Y5Bi4Te [I4/m, tetragonal] by r2SCAN+rVV10 => plasma frequency along a 3.08 eV, plasma frequency along b 3.08 eV, plasma frequency along c 3.16 eV, highest plasma frequency of any direction 3.16 eV
glassy SiO2-Al2O3-Sc2O3 (22 mol% Al2O3 and 19.9 mol% Sc2O3, balance SiO2) by HSE06 (remark: a learned potential made the glass) => calculated gap with tail states 5.673 eV